[SevenNet-l3i5 (machine-learned potential)] CoTiCl6 (space group R-3) (remark: without LO-TO splitting): highest phonon wavenumber at q = 0 (without LO–TO splitting) = 328 1/cm
[r2SCAN meta-GGA] cubic Co2TiGe (space group Fm-3m) (remark: without LO-TO splitting): highest phonon wavenumber at q = 0 (without LO–TO splitting) = 267 1/cm
[r2SCAN meta-GGA] tetragonal Ag2CdSiS4 (space group I-42m) (remark: without LO-TO splitting): highest phonon wavenumber at q = 0 (without LO–TO splitting) = 503 1/cm
[DFT (PBEsol)] CuGaGe (space group F-43m) (remark: without LO-TO splitting): highest phonon wavenumber at q = 0 (without LO–TO splitting) = 190 1/cm
[r2SCAN meta-GGA] BiAuO3 (space group Pbcm) (remark: without LO-TO splitting): highest phonon wavenumber at q = 0 (without LO–TO splitting) = 662 1/cm
[DFT (PBEsol)] CoNi3Cu2 (space group P4mm) (remark: without LO-TO splitting): highest phonon wavenumber at q = 0 (without LO–TO splitting) = 298 1/cm
[PET-MAD-S 1.6 (machine-learned potential)] trigonal SnGe6Si (space group P3m1), at 0.5 GPa (remark: without LO-TO splitting): highest phonon wavenumber at q = 0 (without LO–TO splitting) = 369 1/cm
[vdW-DF-C09] tetragonal RbCl2F (space group P4/mmm), +1% uniaxial strain along [100] (remark: without LO-TO splitting): highest phonon wavenumber at q = 0 (without LO–TO splitting) = 433 1/cm
[PET-OMat-S (machine-learned potential)] monoclinic Pd2BiSbAs2 (space group P2_1) (remark: without LO-TO splitting): highest phonon wavenumber at q = 0 (without LO–TO splitting) = 200 1/cm
[r2SCAN meta-GGA] rhombohedral Ba3TiMoO8 (space group R3m) (remark: has imaginary modes; without LO-TO splitting): highest phonon wavenumber at q = 0 (without LO–TO splitting) = 930 1/cm
[r2SCAN meta-GGA] monoclinic Ca3SiO4Cl2 (space group P2_1/c) (remark: without LO-TO splitting): highest phonon wavenumber at q = 0 (without LO–TO splitting) = 985 1/cm
[r2SCAN meta-GGA] hexagonal PrCo(CN)6 (space group P6_3/mmc) (remark: without LO-TO splitting): highest phonon wavenumber at q = 0 (without LO–TO splitting) = 2257 1/cm